{"formula": "HfTa5Nb6", "sg": "Immm", "xc": "DFT (r2SCAN)", "Fermi-level DOS projected onto Hf 5d orbitals (per eV per Hf atom)": 1.18, "Fermi-level DOS projected onto Ta 5d orbitals (per eV per Ta atom)": 1.10, "Fermi-level DOS projected onto Nb 4d orbitals (per eV per Nb atom)": 1.25}
{"formula": "BiSnSbO6", "sg": "P-31c, No. 163", "case": "zirconium replacing bismuth", "xc": "r2SCAN with HSE06 band edges", "number of unpaired electrons (q = +1)": 0.00, "number of unpaired electrons (q = 0)": 1, "number of unpaired electrons (q = -1)": 0.00}